Simulation summary

BiSeCl [Pnma] | DFT (PBEsol) | cell volume V (Z = 4) 376.1 Å³
PbSnB2O6 [R-3] | r2SCAN meta-GGA | unit cell volume (hexagonal axes) 363.6 Å³ | number of atoms in the cell 30 | volume per atom 12.12 Å³
SnGe4C [P3m1] | HSEsol | cell volume 122.7 Å³ | number of formula units Z 1 | volume per atom 20.44 Å³
AuNa3O2 [Ibam] | HSE06+D3 | unit cell volume 329.0 Å³ | number of atoms in the cell 24
AuAgLa4Mg6 [Fmm2] | HSE06 hybrid DFT | unit cell volume (Z = 4) 1307 Å³
Cu2SiSe2S [Cmc21] | vdW-DF2 | cell volume (24 atoms) 530.8 Å³ | volume per atom 22.12 Å³
In3Zn6YLa2Mg3 [F222] | MACE-MPA-0 (machine-learned potential) | cell volume V (60 atoms) 1343 Å³ | volume per atom 22.38 Å³
Y3CoAl3 [C2/m] | r2SCAN meta-GGA | conventional cell volume (Z = 4) 621.6 Å³